DFT results

When the (110) surface of Co2C in Pnnm (12.2 Å film) is calculated with DFT (PBEsol), the magnetic moment per atom is 0.2 μ_B/atom.
When SnLi₄O₄ in #63 is calculated with r2SCAN shifted to the HSE06 gap, the refractive index along the a axis at 589 nm is 1.80, the refractive index along the b axis at 589 nm is 1.75 and the refractive index along the c axis at 589 nm is 1.76.
When Ga₃ZnSc₂ in #69 is calculated with r2SCAN meta-GGA, the elastic constant C44 is 76.0 GPa, the elastic constant C55 is 73.1 GPa and the elastic constant C66 is 76.6 GPa.
We ran r2SCAN+U+rVV10 on FeAs₂O₄ in #135 and found that its shear modulus of elasticity is 24.8 GPa and its modulus of elasticity in tension is 66.1 GPa.
We ran r2SCAN+U on CsFeCl3·2H2O in Pcca and found that its density ρ is 2.96 g/cm3.
We ran HSE06 with spin–orbit coupling on ZrTe₅ in #63 and found that its intrinsic Seebeck coefficient along the a axis at 300 K is -85 μV/K and its intrinsic Seebeck coefficient along the a axis at 600 K is -69 μV/K.
We ran r2SCAN meta-GGA on AgGeSbO₅ in #15 (temperature: 300 K) and found that its phonon thermal conductivity (κph) is 2.9 W/mK, its phonon thermal conductivity of the isotopically pure crystal is 2.9 W/mK, its lattice contribution to the thermal conductivity with 100 nm grains is 2.4 W/mK, its lattice thermal diffusivity is 1.2 mm²/s, its constant-volume heat capacity is 2.46 MJ/(m³ K) and its heat-capacity-weighted anharmonic linewidth (% of frequency) is 3.3.
We ran r2SCAN+rVV10 with HSE06 band edges on BaMg₂Sb₂(101̄1)/BiFeO₃(112̄0) and found that its valence band offset of BaMg₂Sb₂ with respect to BiFeO₃ is 2.47 eV and its conduction band offset of BaMg₂Sb₂ with respect to BiFeO₃ is 0.258 eV.